compound  symmetry  method  remark  energy of mixing ΔE_mix (reference states: LiCl and LiI, both in space group Fm-3m) [meV/atom]
ordered LiI0.75Cl0.25  #221  rev-vdW-DF2  doubtful: it includes the strain energy of another functional's geometry  56.40